{"compound": "ZrIrCuIn", "space_group": "F-43m", "method": "DFT-PBEsol", "lowest optical phonon at the zone centre (negative if imaginary) [cm⁻¹]": 89.37}
{"compound": "Hf3FeAl3Ge2", "space_group": "P-62m", "method": "DFT (r2SCAN)", "mean Bader basin volume (Hf) [Å³]": 15.1, "mean Bader basin volume (Fe) [Å³]": 25.7, "mean Bader basin volume (Al) [Å³]": 8.7, "mean Bader basin volume (Ge) [Å³]": 25.7}
{"compound": "Hg3CdS4", "space_group": "I-42m", "system": "S on Cd's site", "method": "hybrid DFT (HSE06)", "remark": "further charges may be stable", "transition level above valence band (+4/+3) [eV]": 0.01, "transition level below conduction band (+4/+3) [eV]": 0.81, "transition level above valence band (+3/+2) [eV]": 0.19, "transition level below conduction band (+3/+2) [eV]": 0.63, "transition level above valence band (+2/+1) [eV]": 0.23, "transition level below conduction band (+2/+1) [eV]": 0.59}
{"compound": "In2 Mg3 Pd4", "space_group": "P-3m1", "method": "MVS", "density of states within about 0.2 eV of the Fermi level [states/eV per atom]": 0.337}
{"compound": "Ga2 Pt2 Zn1", "space_group": "P4/mbm", "system": "(100) slab, slab thickness = 6.9 Å", "method": "HISS", "calculated band gap [eV]": 0.00}
{"compound": "α-SrGe(PO4)2", "method": "DFT (r2SCAN)", "energy above hull [meV/atom]": 0.0, "cohesive energy [eV/atom]": 5.48, "density [g/cm³]": 3.95}
{"compound": "Na4 O8 V1 Y3", "space_group": "C2/m", "method": "hybrid DFT (HSE06)", "sizes of the largest moments within atomic spheres (V) [μB]": 1.61}
{"compound": "Sr2MnTiO6", "space_group": "Fm-3m", "system": "at 600 K", "method": "r2SCAN+U", "frequency below which heat is carried in 100 nm grains (50%) [cm-1]": 179, "frequency below which heat is carried in 100 nm grains (90%) [cm-1]": 385}
{"compound": "Fe1 Ga2 O4", "space_group": "I4_1/amd", "method": "r2SCAN+U", "largest atomic moment [μB]": 3.34, "magnetisation [T]": 0.00, "lead of parallel spins over the best other order [meV per magnetic atom]": -13}
{"compound": "Fm-3m Pt(100) on Pm-3m TiRu(100), fit 2", "method": "r2SCAN+rVV10", "work of separation [J/m²]": 6.06, "shortest distance across [Å]": 2.47, "contact potential [eV]": 1.78}
{"compound": "Ga1 P1 S3 Se1", "space_group": "P1", "method": "DFT (r2SCAN)", "elastic constant (C45) [GPa]": 0.3, "elastic constant (C46) [GPa]": 1.4, "elastic constant (C56) [GPa]": 0.8}
{"compound": "Ag1 Ru2 Sc8", "space_group": "Imm2", "method": "DFT (r2SCAN)", "states at the Fermi level [per eV per atom]": 0.80}
{"compound": "Li2 Na2 Pa1 Se4", "space_group": "C2/m", "method": "DFT (r2SCAN)", "mean electron effective mass [electron masses]": 5.20}
{"compound": "Mg3 Sb1", "space_group": "Pm-3m", "system": "ISPIN = 1", "method": "DFT (r2SCAN)", "volume [Å³ per atom]": 22.4}
{"compound": "Ir6 Mg5 Zr1", "space_group": "Cmmm", "method": "DFT (r2SCAN)", "calculated band gap with spin-orbit coupling [eV]": 0.00}
{"compound": "Cu2 F9 K3 Pb1", "space_group": "P-3m1", "method": "hybrid DFT (HSE06)", "calculated band gap [eV]": 2.66}